NaCaP3O9 (P-1) | DFT-HSE06 | calculated band gap E_g 7.53 eV
Ti2Mn5AlB2 (P4/mbm, No. 127) | DFT-r2SCAN | magnetic moment 0.88 μ_B/atom
Gd2Ti2O5Te2 (I4/mmm, No. 139) | DFT-HSE06 | calculated band gap E_g 0.00 eV
Ba4TeSeS2 (P2/m, No. 10) | DFT-HSE06 | ε_∞ 4.68 | index of refraction 2.16 | linear birefringence 0.009 | below-bandgap Fresnel reflectance 0.135 | electronic polarisability 37.9 Å³ per formula unit
Ca(OH)Br (P63mc) | DFT-HSE06 | calculated band gap E_g 5.78 eV
P212121 BaGeO3(001)/Fd-3m Si(110) | r2SCAN+rVV10 | work of separation per unit area 1.08 J m⁻² | smallest cross-interface atomic separation 1.76 angstrom | interfacial dipole energy -3.18 eV
BaRh2Si9 (C2/c, No. 15), antimony-on-silicon substitution (SbSi), site 4e at 0 0.75 0.25 | DD-RSH-CAM (remark: further charges may be stable) | trap level E_t − E_v (0/+) 0.17 eV | trap depth E_c − E_t (0/+) 0.00 eV
GdMn12 (Imm2, No. 44), 155Gd Mössbauer parameters | DFT-r2SCAN | Gd isomer shift relative to the SmPd3 source 0.34 mm/s | quadrupole coupling eQV_zz at the Gd site 2.48 mm/s | V_zz at the Gd nucleus 5.63 ×10²¹ V/m² | EFG asymmetry parameter η at the Gd site 0.11